{"compound": "Mg8Rh2In", "space_group": "C2/m", "method": "r2SCAN meta-GGA", "spectral extent of optical hyperbolicity [eV]": 0.00, "average interband contribution to Im(ε) in the 800–2500 nm range": 48}